Computed values

SiNF in Pmn2₁, orthorhombic
functional: r2SCAN+rVV10 and r2SCAN
single-crystal elastic constant C44: 37.7 GPa
single-crystal elastic constant C55: 131 GPa
single-crystal elastic constant C66: 15.3 GPa

MnZnGe in P4/nmm
functional: r²SCAN
heat of formation: -0.07 eV per atom

LiBr₃ in R3̄m, rhombohedral
functional: r2SCAN+rVV10
electron density-of-states effective mass: 0.88 m₀
effective density of states for electrons at T = 300 K: 2.1e+19 cm^-3
energy offset of the second conduction band from the first: 3.83 eV
hole effective mass: 1.9 m₀
effective hole mass for density of states calculations: 5.4 m₀
hole effective density of states (Nv) at 300 K: 3.1e+20 cm^-3

K₂SBr₂Cl₄ in I4/m, tetragonal
functional: r2SCAN+rVV10
electron density-of-states effective mass: 1.3 m₀
effective density of states for electrons at T = 300 K: 3.7e+19 cm^-3
energy offset of the second conduction band from the first: 1.13 eV
hole effective mass: 1.5 m₀
effective hole mass for density of states calculations: 1.9 m₀
hole effective density of states (Nv) at 300 K: 6.5e+19 cm^-3

HfZrInN in P3̄m1, trigonal
functional: GGA-PBEsol
average DOS within approximately ±0.2 eV of the Fermi level: 0.378 states/eV per atom
G_Hill: 90.65 GPa
Young's modulus (Voigt–Reuss–Hill average): 226.6 GPa
elastic constant C11: 268.4 GPa
elastic constant C12: 77.06 GPa
elastic constant C13: 105.3 GPa

amorphous Si₀.₆Hf₀.₄O₂/Ge
functional: r²SCAN
remark: a learned potential made the glass; this method failed its lab check
volumetric mass density of the gate dielectric: 4.301 g/cm3
ε∞ of the gate dielectric: 2.578

Ba₂ZnThTe₅ in Cmc2₁, orthorhombic
functional: r2SCAN+rVV10
Ba 5p orbital occupancy per atom: 6.0
occupied Ba 5p band center relative to the valence band maximum: -13.03 eV
Zn 3d orbital occupancy per atom: 10
occupied Zn 3d band center relative to the valence band maximum: -6.76 eV
Th 6d orbital occupancy per atom: 2.4
Th 5f orbital occupancy per atom: 0.6

MnPt4 in I4/m
functional: r2SCAN+SOC
orbital moment μL of Pt for spins parallel to the c axis: 0.008 Bohr magnetons